Calculated properties

At the r2SCAN with HSE06 band edges level, phosphorus-site carbon (C_{P}) in SrSi7P10 in P1, #1 (crystallographic site 1a located at 0.35, 0.43, 0.25) shows a unpaired electrons (charge 0) of 1 and a unpaired electrons (charge -1) of 0.00.

According to DFT-r2SCAN, beta-LuAlB4 has a quadrupole coupling size (Al) of 2.50 MHz and a highest NQR line (Al) of 0.748 MHz.

At the DFT-r2SCAN level, V2Ru in P-3m1, #164 shows a shear modulus of 114 GPa, a Young's modulus of 299 GPa, a Poisson ratio of 0.30, a density of 8.52 g/cm³, a hydrostatic bulk modulus of 254 GPa and a universal anisotropy index of 0.51.

At the DFT-r2SCAN level, HfPd5Sb in P4/mmm, #123 shows a nearest neighbours (Pd–Sb) of 2.70 Å, a nearest neighbours (Hf–Pd) of 2.80 Å and a nearest neighbours (Pd–Pd) of 2.80 Å.

At the r2SCAN+U shifted to the HSE06 gap level, RbCaCeBr6 in P-31c, #163 shows a refractive index at 589 nm (across c) of 1.62 and a refractive index at 589 nm (along c) of 1.61.

According to r2SCAN+rVV10, PbSbS2Cl in P21/m has an electron mass within layers of 0.23 m_e, an electron density of states mass of 1.6 m_e, an effective density of conduction states at 300 K of 5e+19 per cm³, a distance to the next conduction band of 0.72 eV, a hole mass of 1.5 m_e and a hole mass within layers of 1.1 m_e.

At the DFT-r2SCAN level, CaAu12 in I4/mmm, #139 shows a nearest neighbours (Au–Au) of 2.76 Å and a nearest neighbours (Ca–Au) of 3.22 Å.

According to r2SCAN+rVV10 with HSE06 band edges, S vacancy in KBiS2 in R-3m (in the growth that favours it most) (remark: further charges may be stable) has a formation energy with Fermi level in mid gap of 0.66 eV.

According to r2SCAN+U, CoFeTa4O12 in Cmmm, #65 (T/K = 300) has a frequency below which heat is carried in 100 nm grains (50%) of 93 cm-1 and a frequency below which heat is carried in 100 nm grains (90%) of 285 cm-1.

According to DFT-HSE06, PbMgSe2 in Pmmn, #59 has a calculated smallest direct gap of 1.962 eV.

At the r2SCAN + spin-orbit coupling level, C12H15N3O7S in P21 shows a valence spin splitting of 0.00 meV and a conduction spin splitting of 0.00 meV.

At the DFT-r2SCAN level, HfTa2C3 in P6_3/mcm, #193 shows a bulk modulus of 307 GPa.

According to r2SCAN shifted to the HSE06 gap, Li3USn2S6 in C2/m, #12 has a calculated onset above band gap of 0.22 eV, an onset of direct absorption at 10 per μm of 2.25 eV, a direct absorption at 589 nm of 6.8 per μm and an efficiency of an ideal solar cell 0.5 μm thick by direct absorption of 24.8 %.

At the DFT-r2SCAN level, a neutral zirconium vacancy (V_{Zr}) in C49 ZrSi2 (Zr-rich) shows a unrelaxed formation energy of 4.25 eV and a change of net moment of 0.0 μB.

According to DFT-r2SCAN, CuIrF6 in C2/c, #15 has an electron mass (along c) of 2.5 m_e, an electron mass (along b) of 5.9 m_e and an electron mass (normal to the bc plane) of 14 m_e.

At the DFT-r2SCAN level, CaReO4Cl·2H2O in Cmcm, #63 (remark: has imaginary modes; without LO-TO splitting) shows a highest zone-center phonon frequency of 3472 cm-1.

According to r2SCAN with HSE06 band edges, the thallium/N-terminated diamond (111) interface (remark: this method failed its lab check) has an electron barrier of 0.48 eV and a hole barrier of 4.82 eV.

At the DFT-r2SCAN level, a (11-20)-oriented Fe3AlC surface in R-3m, #166 (half a plane of Fe termination above FeAlC) shows a work function of 4.43 eV.

According to r2SCAN with HSE06 band edges, the hydrogen interstitial (H_{i}) in CaAgScS3 in P2_1/m, #11 has a transition level above valence band (+1/-1) of 1.14 eV and a transition level below conduction band (+1/-1) of 0.42 eV.

At the r2SCAN+rVV10 level, Cu3VS4 (110) [P-43m] grown on silica (10-10) [P3_221] shows a shortest distance across of 1.81 Å.

At the DFT-r2SCAN level, BaPtZn2Sn in I4mm shows a quadrupole coupling size (Zn) of 9.49 MHz, a highest NQR line (Zn) of 2.85 MHz, a field gradient Vzz (Sn) of 6.01 ×10²¹ V/m² and a field gradient's asymmetry (Sn) of 0.00.

At the DFT-r2SCAN level, TaRh7 in P4/mmm (remark: the magnetic order is undecided) shows a largest atomic moment of 0.43 μB, a magnetisation of 0.10 T, a size of the spin polarisation at Fermi level of 2 % and a lead of parallel spins over the best other order of -2.4 meV per magnetic atom.

At the DFT-r2SCAN level, La2FeSi2 in C2/m (remark: metallic, and in good metals electrons carry most of the heat) shows a bulk over shear modulus of 1.65, a longitudinal sound speed of 4.49 km/s, a transverse sound speed of 2.60 km/s, a mean sound speed of 2.88 km/s, a Debye temperature of 302 K and a minimum lattice thermal conductivity of 0.67 W/(m K).

According to DFT-HSE06, aeschynite-type CaTa2O6 has a calculated least direct gap of 5.11 eV, a density of 7.38 g/cm³ and an energy above competing phases of -25 meV/atom.

According to DFT-r2SCAN, La3Pd4Si2 in C2/m has a shear modulus of 21.9 GPa, a Young's modulus of 60.9 GPa, a Poisson ratio of 0.39, a density of 7.36 g/cm³, a hydrostatic bulk modulus of 89.2 GPa and a universal anisotropy index of 0.80.

According to DFT-r2SCAN, Fe3Pd4Pt in Pmma, #51 has a resistivity times mean free path along worst axis of 22.1 ×10⁻¹⁶ Ω m² and a spin polarisation of current of 71 %.

At the HSE06 + spin-orbit coupling level, Ba2Ge in Pnma, #62 shows a undoped conductivity over relaxation time (c, 300 K) of 0.00083 ×10¹⁸ per Ω m s, a undoped conductivity over relaxation time (c, 600 K) of 0.067 ×10¹⁸ per Ω m s and a undoped conductivity over relaxation time (c, 900 K) of 0.41 ×10¹⁸ per Ω m s.

At the r2SCAN+rVV10 level, Eu(SH)I in P6_3mc, #186 shows a field gradient Vzz (I) of 1.11 ×10²¹ V/m², a field gradient's asymmetry (I) of 0.00, a quadrupole coupling size (I) of 18.4 MHz and a highest NQR line (I) of 5.53 MHz.

According to r2SCAN+rVV10, a random solid solution of MoxZr1−xSe2 (x = 0.65) in R3m, #160 has a formation energy of -0.91 eV/atom.

At the DFT-r2SCAN level, TaNi7 in P-6m2, #187 shows a net magnetic moment of 0.00 μB/atom.

According to r2SCAN+D3(BJ), W3MoS3Se5 in P3m1, #156 (at 3 GPa) (remark: without LO-TO splitting) has a highest zone-center phonon frequency of 430 cm-1.

At the DFT-PBEsol level, BaCuGa in P4/nmm, #129 shows a density of states within about 0.2 eV of the Fermi level of 0.734 states/eV per atom, a Drude plasma energy (mean over directions) of 3.908 eV, a Drude plasma energy (in the basal plane) of 4.590 eV, a Drude plasma energy (along c) of 1.920 eV, a resistivity times mean free path, ρλ (mean over directions) of 15.72 10⁻¹⁶ Ω m² and a resistivity times mean free path, ρλ (in the basal plane) of 11.42 10⁻¹⁶ Ω m².